First-principles data

orthorhombic Y2CoCu in Amm2, no. 38 by DFT-r2SCAN => C44 25.7 GPa, C55 28.0 GPa, C66 33.9 GPa
rhombohedral Ba6NiPd2Au in R3, no. 146 by DFT-r2SCAN => C11 32.0 GPa, C12 15.7 GPa, C13 14.3 GPa, C33 29.2 GPa, C44 11.2 GPa, C14 -0.8 GPa
tetragonal CaAuF4 in I4/mcm, no. 140 by DFT-r2SCAN => C11 108 GPa, C12 59.4 GPa, C13 67.0 GPa, C33 150 GPa, C44 33.2 GPa, C66 31.1 GPa
La3B2N5 in P21/c by DFT-r2SCAN => C46 0.1 GPa